DFT results

| compound | symmetry | case | method | remark | result |
|---|---|---|---|---|---|
| Pd13S2 | P-1 | - | DFT (r2SCAN) | - | volume 15.4 Å³/atom |
| BaTm2S4 | Pnma | (100) surface, ending in Ba over S, from the bulk band edges | r2SCAN+rVV10 | 4f levels left out | surface ionization energy 4.49 eV |
| C12H12ClCuN5O6 | P-1 | - | r2SCAN+rVV10 | - | net magnetic moment 0.00 μB/atom |
| monoclinic NbAlO4 | - | - | DFT-LDA | - | volume 11.5 Å³/atom |